{"formula": "MgMnO2(OH)2", "sg": "C2/m", "xc": "PBE", "magnetic moment [μB per formula unit]": 0.00}
{"formula": "Ba₂Cu₃O₆Tm", "sg": "P4/mmm", "xc": "r²SCAN+SOC", "remark": "other calculations of this phase find no net moment", "magnetic moment [μB per formula unit]": 2.07}
{"formula": "Li3PS4", "sg": "Pmn21", "xc": "r2SCAN", "magnetic moment [μB per formula unit]": 0.00}
{"formula": "Cu₁₅Mo₈O₃₂Ti", "sg": "P1", "xc": "r2SCAN", "remark": "the magnetic order is undecided", "magnetic moment [μB per formula unit]": 1.00}
{"formula": "H₃NaOV", "sg": "P-1", "xc": "PBE", "remark": "not the ground state", "magnetic moment [μB per formula unit]": 1.00}
{"formula": "AgBi₈Ga₁₆S₃₁", "sg": "P1", "xc": "r2SCAN", "remark": "the magnetic order is undecided", "magnetic moment [μB per formula unit]": 1.00}
{"formula": "MnN₃Y₂", "sg": "Immm", "xc": "r2SCAN", "magnetic moment [μB per formula unit]": 0.00}
{"formula": "CoFeSb₂Ti₂", "sg": "I-42d", "xc": "GAM", "magnetic moment [μB per formula unit]": 0.89}
{"formula": "Gd₃N₆Ta₂", "sg": "I4/mmm", "xc": "r2SCAN", "magnetic moment [μB per formula unit]": 0.00}
{"formula": "AsCrPd", "sg": "P-62m", "xc": "r2SCAN", "magnetic moment [μB per formula unit]": 3.16}
{"formula": "BFeY", "sg": "P4/nmm", "xc": "PBEsol", "magnetic moment [μB per formula unit]": 0.75}
{"formula": "HfNiO₁₂W₃", "sg": "R-3", "xc": "HSE06", "remark": "the magnetic order is undecided", "magnetic moment [μB per formula unit]": 2.00}